Sc2Pb (P63/mmc) by r2SCAN meta-GGA → volume of the conventional unit cell 141.2 Å³, number of atoms in the cell 6
Y2WOs3 (P63/mmc) by DFT (PBE) → unit cell volume 222.8 Å³, number of formula units Z 2